{"compound": "Sn2PbSi2", "space_group": "R3m", "method": "SevenNet-0 (machine-learned potential)", "unit cell volume (hexagonal axes) [Å³]": 921.6, "number of formula units Z": 6, "volume per atom [Å³]": 30.72}